Computed values

| Compound | Symmetry | Functional | Result |
|---|---|---|---|
| La3YSc4S12 | Pm | PBEsol | unit cell volume 432.3 Å³; number of formula units Z 1 |
| rocksalt cadmium telluride | - | PBEsol | unit cell volume 215.4 Å³; number of formula units Z 4 |
| dimanganese arsenide (Mn2As) | P4/nmm, #129 | r2SCAN | unit cell volume 93.68 Å³; number of formula units Z 2 |
| Pt12AlGa3 | P-42m, #111 | MACE-MPA-0 (machine-learned potential) | unit cell volume 244.7 Å³; number of formula units Z 1 |
| Ba3Sc2H2O5 | I4/mmm, #139 | r2SCAN | volume of the unit cell 390.2 Å³; number of atoms in the cell 24 |
| Pt3TeSe5 | P3m1 | optB86b-vdW | unit cell volume (Z = 1) 191.1 Å³; volume per atom 21.23 Å³ |
| Ta2TiMoS8 | Pmm2, #25 | rev-vdW-DF2 | unit cell volume 226.9 Å³; number of formula units Z 1 |
| Rh3Zn | Pm-3m, #221 | HSE06 | conventional cell volume (4 atoms) 54.23 Å³ |
| RuCo3Cu | R3m, #160 | PBEsol | cell volume V (hexagonal axes, Z = 3) 170.2 Å³; volume per atom 11.35 Å³ |
| NaPtO6I | P312 | PBEsol | conventional cell volume 119.7 Å³; number of atoms in the cell 9 |
| RhNiSi4 | R-3m | PET-OMAD-S (machine-learned potential) | unit cell volume (hexagonal axes, Z = 3) 251.6 Å³; volume per atom 13.98 Å³ |
| YMg4Ag2 | P4_2/mnm, #136 | r2SCAN | cell volume V 306.9 Å³; number of atoms in the cell 14 |
| Mn3Ni | P-4m2, #115 | MACE-MPA-0 (machine-learned potential) | unit-cell volume 45.38 Å³; number of atoms in the cell 4 |
| LaZr | Pm-3m, #221 | r2SCAN+SOC | unit cell volume (2 atoms) 56.82 Å³ |
| Rh8Fe | I4/mmm, #139 | SevenNet-l3i5 (machine-learned potential) | volume of the conventional unit cell 250.5 Å³; number of atoms in the cell 18 |
| In5N3As2 | R3m, #160 | r2SCAN | unit cell volume (hexagonal axes, 30 atoms) 604.1 Å³ |
| ZrNbO3N | P21/c | HSE06 | volume of the conventional unit cell (24 atoms) 266.6 Å³ |
| antiperovskite Sc3AlC | Pm-3m, #221 | MACE-MPA-0 (machine-learned potential) | volume of the conventional unit cell 90.89 Å³; number of atoms in the cell 5 |
| aluminum selenide (Al2Se3) | I4_1md, #109 | MACE-MPA-0 (machine-learned potential) | volume of the conventional unit cell 568.7 Å³; number of formula units Z 4; volume per atom 28.43 Å³ |
| ordered Sn0.0625Ge0.0625Si0.875 | P-42m, #111 | PET-OMAD-S (machine-learned potential) | unit-cell volume (16 atoms) 334.8 Å³; volume per atom 20.92 Å³ |
| TaMnP | Pnma, #62 | r2SCAN | cell volume V 158.9 Å³; number of formula units Z 4 |
| GaBN2 | P3m1, #156 | r2SCAN | volume of the conventional unit cell (4 atoms) 34.54 Å³; volume per atom 8.634 Å³ |
| K2Ag4BiAs | Pmm2, #25 | PBEsol | unit cell volume 218.6 Å³; number of atoms in the cell 8 |
| Si3Ge3N8 | P-6, #174 | r2SCAN | cell volume 158.5 Å³; number of formula units Z 1 |